DFT results

La₂Mn₂Si₂N in C2/m by r²SCAN → cell volume V (Z = 2) 262.8 Å³, volume per atom 18.77 Å³
V2CuGa4 in P4/mbm by r²SCAN → volume of the unit cell (Z = 2) 212.4 Å³
PaCl₅ in C2/c by rev-vdW-DF2 → volume of the conventional unit cell 721.4 Å³, number of atoms in the cell 24
RaSnAs₂ in I4/mcm by r2SCAN+rVV10 → cell volume V 475.2 Å³, number of formula units Z 4, volume per atom 29.70 Å³
ScIn₃S₆ in I4₁/amd by r2SCANh → conventional cell volume (Z = 8) 1886 Å³
Y₆MoO₁₂ in R3̄ by MACE-MPA-0+D3(BJ) (machine-learned potential) → unit cell volume (hexagonal axes, Z = 3) 780.4 Å³
TiRh₂Pt₅ in Pbam by r²SCAN → unit cell volume (16 atoms) 236.8 Å³, volume per atom 14.80 Å³
NbO2F in Cc by LDA → unit cell volume 212.3 Å³, number of formula units Z 4
RhTe in Fm3̄m by GGA-PBE → cell volume V (8 atoms) 166.3 Å³
Rb₃Ac₂PuTe₆ in C2/m by r2SCAN+rVV10 → cell volume (24 atoms) 996.2 Å³, volume per atom 41.51 Å³
YClBr2 in C2/m by r2SCAN+D3(BJ) → volume of the unit cell 540.7 Å³, number of formula units Z 4
KMo3Te3 in P63/m by r2SCAN+rVV10 → volume of the conventional unit cell (14 atoms) 369.3 Å³
Na₂O in Pn3̄m by r²SCAN → volume of the conventional unit cell 124.1 Å³, number of formula units Z 2, volume per atom 20.69 Å³
SmFe₂C₂ in I4/mmm by MACE-MPA-0 (machine-learned potential) → unit cell volume 117.3 Å³, number of formula units Z 2, volume per atom 11.73 Å³
CsK3Sn2Cl8 in P1 by r2SCAN+rVV10 → cell volume V 438.9 Å³, number of formula units Z 1, volume per atom 31.35 Å³
Cu2ZnSnSe3S in P1 by HSEsol → unit-cell volume 174.1 Å³, number of formula units Z 1